First-principles data

| Formula | Symmetry | Functional | Thallium electric field gradient (V_zz) [×10²¹ V/m²] | η of the EFG at Tl | Silver electric field gradient (V_zz) [×10²¹ V/m²] | η of the EFG at Ag | Cerium electric field gradient (V_zz) [×10²¹ V/m²] | η of the EFG at Ce |
|---|---|---|---|---|---|---|---|---|
| thallium silver cerium fluoride TlAgCeF6 | P-31c | r2SCAN meta-GGA | 0.75 | 0.00 | 2.97 | 0.00 | 8.06 | 0.00 |